Bi6TeO12 (R-3), Sn on Bi's site / r2SCAN+rVV10 with HSE06 band edges / (+/-) level relative to the valence band maximum: 2.26 eV / (+/-) level's depth below the conduction band minimum: 1.26 eV
Ba2InGaO5 (Imma), O vacancy (VO), site 8g at 0.25 0.01 0.25 / DD-RSH-CAM (remark: further charges may be stable) / (2+/+) level relative to the valence band maximum: 2.78 eV / (2+/+) level's depth below the conduction band minimum: 1.34 eV / (+/0) level relative to the valence band maximum: 3.08 eV / (+/0) level's depth below the conduction band minimum: 1.05 eV
beta-trisilicon tetranitride (P63/m), N-on-Si antisite defect (NSi) / HSE06 / (+/0) level relative to the valence band maximum: 1.17 eV / (+/0) level's depth below the conduction band minimum: 4.60 eV / (0/-) level relative to the valence band maximum: 2.35 eV / (0/-) level's depth below the conduction band minimum: 3.42 eV / (-/2-) level relative to the valence band maximum: 3.02 eV / (-/2-) level's depth below the conduction band minimum: 2.75 eV
Sr2Bi2O2Se3 (C2/m), H in an interstitial position (H_i) / HSE06 / (+/-) level relative to the valence band maximum: 1.30 eV / (+/-) level's depth below the conduction band minimum: 0.39 eV
wurtzite AlN (P63mc), Ca on Al's site next to S on N's site / PBE0 / (2+/+) level relative to the valence band maximum: 0.55 eV / (+/0) level relative to the valence band maximum: 1.13 eV
ordered In0.75Ga0.25P (P-43m), In interstitial (In_i) / HSE06 (remark: further charges may be stable) / (+/0) level relative to the valence band maximum: 1.57 eV / (+/0) level's depth below the conduction band minimum: 0.00 eV
monoclinic HfO2 (P21/c), In on Hf's site next to Ta on Hf's site / PBE0 / (+/0) level relative to the valence band maximum: 0.72 eV / (0/-) level relative to the valence band maximum: 5.17 eV / (-/2-) level relative to the valence band maximum: 5.80 eV
aluminium orthovanadate (C2/m), Al vacancy (Vac_Al) / HSE06 (remark: further charges may be stable) / (3+/2+) level relative to the valence band maximum: 1.07 eV / (3+/2+) level's depth below the conduction band minimum: 2.80 eV
Ca3Ge2As4 (P21/c), S on As's site, site 4e at 0.0 0.56 0.75 / DD-RSH-CAM / (+/-) level relative to the valence band maximum: 1.09 eV / (+/-) level's depth below the conduction band minimum: 0.17 eV
SrLaAsSe (R3m), O substitutional on As (OAs) / HSE06 / (+/0) level relative to the valence band maximum: 1.35 eV / (+/0) level's depth below the conduction band minimum: 0.02 eV
CsHoCdTe3 (Cmcm), Ho-on-Cd antisite defect (HoCd) / HSE06 (remark: further charges may be stable; 4f levels left out) / (+/0) level relative to the valence band maximum: 1.87 eV / (+/0) level's depth below the conduction band minimum: 0.32 eV
Ba5Si2N6 (P212121), Ba vacancy (VBa), site 4a at 0.17 0.74 0.23 / HSE06 / (-/2-) level relative to the valence band maximum: 0.80 eV / (-/2-) level's depth below the conduction band minimum: 1.68 eV
ZnGeAsP (Cc), P vacancy / r2SCAN with HSE06 band edges / (+/0) level relative to the valence band maximum: 0.53 eV / (+/0) level's depth below the conduction band minimum: 1.08 eV / (0/-) level relative to the valence band maximum: 0.81 eV / (0/-) level's depth below the conduction band minimum: 0.80 eV / (-/3-) level relative to the valence band maximum: 1.47 eV / (-/3-) level's depth below the conduction band minimum: 0.13 eV
lithium tetrafluoroaurate (C2/c), F vacancy (VF), site 8f at 0.13 0.34 0.18 / r2SCAN with HSE06 band edges / (+/0) level relative to the valence band maximum: 1.84 eV / (+/0) level's depth below the conduction band minimum: 2.50 eV / (0/-) level relative to the valence band maximum: 3.82 eV / (0/-) level's depth below the conduction band minimum: 0.52 eV
bismuth orthoborate (P21/c), N substitutional on O (NO), site 4e at 0.26 0.02 0.36 / HSE06 / (+/0) level relative to the valence band maximum: 0.08 eV / (+/0) level's depth below the conduction band minimum: 4.34 eV / (0/-) level relative to the valence band maximum: 1.07 eV / (0/-) level's depth below the conduction band minimum: 3.36 eV
alpha-quartz silicon(IV) oxide (P3221), Hf substitutional on Si complexed with a S substitutional on O (HfSi–SO) / r²SCAN (remark: the host may rearrange around Hf_Si–S_O(+2)) / (2+/+) level relative to the valence band maximum: 0.21 eV